Calculated properties

Calculations on Sr2BiVO6 [Cmc21] with derived from the study of a defect (r²SCAN, against HSE06's band edges), and from the study of self-trapping (r²SCAN, with the carrier's self-interaction removed) yield an energy cost of replacing a hole with a proton of -0.74 eV.